DFT results

Q: What does DFT (r2SCAN) give for TiP3TeO12 [R3c]?
A: The DOS(EF) (with SOC) is 0.09 per eV per atom.

Task: estimate the DFT (r2SCAN) result for orthorhombic Sc4PtGa3 [Pmm2].
Answer: DOS(EF) (with SOC) 0.57 per eV per atom

Q: What does DFT (r2SCAN) give for triclinic K2Ni2USe4 [P-1]?
A: The DOS(EF) (with SOC) is 0.29 per eV per atom.

Q: What does DFT (r2SCAN) give for orthorhombic Hf3Ni [Cmcm]?
A: The DOS(EF) (with SOC) is 1.11 per eV per atom and the E_coh with spin-orbit coupling is 5.90 eV per atom.

Q: What does DFT (r2SCAN) give for orthorhombic Ti2Bi [Cmcm]?
A: The DOS(EF) (with SOC) is 0.77 per eV per atom.

Task: estimate the DFT (r2SCAN) result for tetragonal VPd6Sn [P4/mmm].
Answer: DOS(EF) (with SOC) 0.40 per eV per atom

Q: What does DFT (r2SCAN) give for ZrTiAu4 [P4/mmm]?
A: The DOS(EF) (with SOC) is 0.38 per eV per atom.

Q: What does DFT (r2SCAN) give for tetragonal Ca2RhPt4Ge3 [P-4m2]?
A: The DOS(EF) (with SOC) is 0.53 per eV per atom.

Task: estimate the DFT (r2SCAN) result for hexagonal ScHf5 [P-62m].
Answer: DOS(EF) (with SOC) 0.59 per eV per atom and E_coh with spin-orbit coupling 5.69 eV per atom

Task: estimate the DFT (r2SCAN) result for orthorhombic Pd3Pt2Cu3 [Immm].
Answer: DOS(EF) (with SOC) 0.65 per eV per atom

Task: estimate the DFT (r2SCAN) result for Nb3WMo8 [Immm].
Answer: DOS(EF) (with SOC) 0.50 per eV per atom

Task: estimate the DFT (r2SCAN) result for rhombohedral SrCa2SbO6 [R-3].
Answer: DOS(EF) (with SOC) 0.61 per eV per atom

Q: What does DFT (r2SCAN) give for hexagonal Mn2Au3Al3 [P63/mcm]?
A: The DOS(EF) (with SOC) is 0.29 per eV per atom.

Q: What does DFT (r2SCAN) give for Sr8Ag2Au [C2/m]?
A: The DOS(EF) (with SOC) is 0.89 per eV per atom.

Q: What does DFT (r2SCAN) give for Th2Co2Au [Cmmm]?
A: The DOS(EF) (with SOC) is 0.90 per eV per atom.

Task: estimate the DFT (r2SCAN) result for orthorhombic La3Mn2Sn7 [Cmmm].
Answer: DOS(EF) (with SOC) 0.42 per eV per atom

Task: estimate the DFT (r2SCAN) result for orthorhombic MgAg14Au [Amm2].
Answer: DOS(EF) (with SOC) 0.26 per eV per atom